Compound, Symmetry, Case, Theory, Remark, Result
hexagonal NaPbSb, "P6₃mc, #186", -, DFT-PBEsol, without LO-TO splitting, highest optical phonon frequency at Γ 150 cm-1
a-Al₉La, -, -, DFT-r2SCAN, a learned potential made the glass, Kubo-Greenwood resistivity at 300 K 62.4 μΩ·cm
hexagonal Cu₃SeS, "P6₃mc, #186", -, DFT-r2SCAN, -, "ε″ (interband, 0.5 eV) 26; ε″ (interband, 0.75 eV) 15; ε″ (interband, 1 eV) 9.3; ε″ (interband, 1.25 eV) 2.9; ε″ (interband, 1.5 eV) 0.93; ε″ (interband, 2 eV) 0.93"
TiNbMo2, Fm-3m, -, DFT-r2SCAN, -, atomic volume 16.2 Å^3/atom
monoclinic Ba₂Ho(BO₃)₂Cl, "P2₁/m, #11", -, DFT-r2SCAN, -, avg. Bader vol. (Ba) 24.9 Å3; avg. Bader vol. (Ho) 12.7 Å3; avg. Bader vol. (B) 1.7 Å3; avg. Bader vol. (O) 15.4 Å3; avg. Bader vol. (Cl) 32.5 Å3
trigonal Sc₆O, "P3̄1m, #162", under 2 GPa, optB88-vdW, -, atomic volume 20.0 Å^3/atom
cubic TiCoRuGa, "F4̄3m, #216", -, DFT-r2SCAN, -, G-modulus 119 GPa; Young's modulus 303 GPa; lateral contraction ratio ν 0.27; theoretical density 8.88 g/cm3; hydrostatic bulk modulus 222 GPa; universal anisotropy index A^U 0.01
YHIBr, R3m, -, r²SCAN+rVV10 shifted to the HSE06 gap, -, long-wavelength index of refraction 2.20; clamped-ion dielectric permittivity ε(∞) 4.85; optical constant n at 589 nm 2.29; optical birefringence (λ → ∞) 0.050; birefringence value (Δn) at λ = 589 nm 0.066; Vd 19
Rh9IrZn2, P4/mmm, -, DFT-r2SCAN, -, rhodium 4d density of states at the Fermi energy per eV per rhodium atom 1.11; iridium 5d density of states at the Fermi energy per eV per iridium atom 1.10; zinc 3d density of states at the Fermi energy per eV per zinc atom 0.030
tetragonal BaAu₄Zn₂, "I4/mmm, #139", -, DFT-r2SCAN, -, unsigned quadrupole coupling constant (QCC) of Zn 1.07 MHz; highest nuclear quadrupole resonance frequency of zinc 0.320 MHz
rhombohedral LaCo₄Sn₃Sb₉, "R3, #146", -, perturbation theory (r²SCAN), -, high-frequency dielectric constant ε∞ used in the AMSET calculation 33.5
tetragonal Ba₂LaAg₃O₆, "P4/mmm, #123", -, DFT-r2SCAN, -, heat of formation -1.80 eV/atom